Simulation summary

monoclinic Be2MgSe3 (Cc, monoclinic), (33-1) face by band alignment in G0W0 (on r²SCAN's bands) => surface ionisation energy by G0W0 7.39 eV, surface electron affinity by G0W0 at the most stable face 3.00 eV